Computed values

At the r2SCAN+rVV10 level, Fm-3m Au(111) with a P63/mmc Ti2InN(0001) overlayer shows a work of separation of 4.24 J/m², a shortest distance across of 2.60 Å and a contact potential of -0.41 eV.